{"compound": "SrLa4Se5", "space_group": "I4/mmm", "system": "(001) surface, 15.1 Å film", "method": "r²SCAN", "work function φ [eV]": 2.42}
{"compound": "BaCdSb2", "space_group": "I4/mmm", "method": "r2SCAN+rVV10", "principal EFG component Vzz at the Ba site [×10²¹ V/m²]": 0.83, "EFG asymmetry parameter η at the Ba site": 0.00, "magnitude of the Ba quadrupole coupling constant [MHz]": 4.72, "max. NQR freq. (Ba) [MHz]": 2.36, "principal EFG component Vzz at the Cd site [×10²¹ V/m²]": -2.75, "EFG asymmetry parameter η at the Cd site": 0.00}
{"compound": "Ac₆BiO₁₂", "space_group": "R3̄", "method": "r²SCAN", "DOS(EF) (with SOC) [per eV per atom]": 0.60}
{"compound": "La₁₅FeGe₉", "space_group": "P6₃mc", "method": "r²SCAN", "computed E_gap [eV]": 0.00}